Simulation summary

Calculations on conduction-band electrons in ZrGeTeSe3 (Cmc2_1, orthorhombic) with r²SCAN+SOC (remark: The undoped crystal's own electrons and holes change the coefficient by 10 μV/K or more up to 10¹⁸ per cm³ at 600 K and up to 10¹⁹ at 900 K, and the second set's often at heavier doping and lower temperature too. Those values hang on the gap, and on giving electrons and holes the same relaxation time. r2SCAN usually makes a gap too narrow. HSE06 gives these bands a gap of 0.86 eV) yield a highest power factor over relaxation time (300 K) of 8.3 ×10¹⁰ W/(m K² s), a highest power factor over relaxation time (600 K) of 20 ×10¹⁰ W/(m K² s) and a highest power factor over relaxation time (900 K) of 28 ×10¹⁰ W/(m K² s).
With r²SCAN+rVV10, we obtain for Pb(001) on an Al2O3(01−12) (corundum structure) substrate a spacing of 2.74 Å.
With DFT-PBEsol, we obtain for Pt substituting for Pd in ThPdPb (F-43m) (1 in 8) a substitution energy of -0.49 eV.
With DFT-HSE06, we obtain for C9H24Al2N2 (P2/c) a theoretical least direct gap of 6.30 eV and a theoretical band gap with spin-orbit coupling of 6.29 eV.
With DFT (LDA), we obtain for Ir_Ge in Ti5Ge3 (P6_3/mcm, hexagonal) (1-in-12 replacement) a density of states within about 0.4 eV of the Fermi level of 0.846 states/eV per atom.
With r²SCAN+rVV10, we obtain for C10H7Fe2NO7Se2 (P-1, triclinic) a nearest neighbours (H–C) of 1.08 Å, a nearest neighbours (C–O) of 1.15 Å, a nearest neighbours (N–C) of 1.38 Å, a nearest neighbours (Fe–C) of 1.76 Å and a nearest neighbours (C–Se) of 2.00 Å.
With r²SCAN+SOC, we obtain for valence-band holes in CaS2O3·6H2O (P-1, triclinic) (remark: The holes are so heavy that they may hop rather than move in bands, which the calculation assumes) a Seebeck coefficient at 300 K (doping 1e+18 per cm³) of 786 μV/K, a Seebeck coefficient at 300 K (doping 1e+19 per cm³) of 587 μV/K, a Seebeck coefficient at 300 K (doping 1e+20 per cm³) of 388 μV/K and a Seebeck coefficient at 300 K (doping 1e+21 per cm³) of 186 μV/K.
Calculations on C10H8O6Zn (C2/c, monoclinic) with r²SCAN+rVV10 yield a gap slope with pressure of 38.1 meV/GPa, a theoretical gap slope with log volume of -0.48 eV, a theoretical least direct gap slope with log volume of -0.71 eV and a hydrostatic bulk modulus of 12.7 GPa.
With DFT-r2SCAN, we obtain for ZrHfBa2N4 (P4mm, tetragonal) (remark: signs depend on the cell's orientation) a second-harmonic coefficient (d33) of 8.90 pm/V and a second-harmonic coefficient (d31) of -4.56 pm/V.
Calculations on the cubic Na2S(110)/cubic Li2AgSb(110) heterointerface with r²SCAN+rVV10 with HSE06 band edges yield a valence offset (film less substrate) of -3.42 eV and a conduction offset (film less substrate) of -0.504 eV.
With r²SCAN+rVV10, we obtain for monolayer MoSi2N4 on ZrN(100) a unrelaxed work of separation of 0.687 J/m², a spacing of 2.972 Å, a work function of the contact of 2.222 eV and a change of vacuum level on adding the sheet of 1.119 eV.
With DFT-r2SCAN, we obtain for ScPuB4 (P6/mmm, hexagonal) a largest atomic moment of 4.21 μB, a magnetisation of 0.00 T, a size of the spin polarisation at Fermi level of 0.00 % and a lead of parallel spins over the best other order of -204 meV per magnetic atom.